DFT results

When CdHg3MgSe5 (No. 44) is calculated with GGA-PBEsol, the conventional cell volume is 565.2 Å³, the number of formula units Z is 2 and the volume per atom is 28.26 Å³.

We ran PET-OMat-S (machine-learned potential) on FeNiP4 (No. 10) and found that its conventional cell volume (Z = 1) is 78.64 Å³.

We ran HSE on CdZnHg2STe3 (No. 38) and found that its conventional cell volume is 499.0 Å³ and its number of atoms in the cell is 16.

When AsS2 (No. 12) is calculated with SCAN+rVV10, the conventional cell volume (12 atoms) is 249.2 Å³ and the volume per atom is 20.77 Å³.

We ran SCAN on YTaB4 (No. 191) and found that its conventional cell volume (6 atoms) is 61.52 Å³.

We ran r²SCAN on GeSi7 (P-43m) and found that its conventional cell volume is 163.5 Å³ and its number of formula units Z is 1.

We ran r²SCAN on Na2Mg2PSb (No. 99) and found that its conventional cell volume is 145.2 Å³, its number of atoms in the cell is 6 and its volume per atom is 24.20 Å³.

When Cs2PbO3 (No. 63) is calculated with GGA-PBE, the conventional cell volume is 570.0 Å³ and the number of formula units Z is 4.

We ran GGA-PBEsol on Ga2InP3 (No. 156) and found that its conventional cell volume is 261.7 Å³ and its number of formula units Z is 2.

When CsTiSeS2 (P-1) is calculated with HSE, the conventional cell volume is 320.9 Å³ and the number of formula units Z is 2.

We ran MS2 on K2Y2S3O (No. 6) and found that its conventional cell volume (8 atoms) is 191.6 Å³.

We ran PET-MAD-S 1.6 (machine-learned potential) on ScGaAl2Sb4 (No. 8) and found that its conventional cell volume (Z = 2) is 497.1 Å³.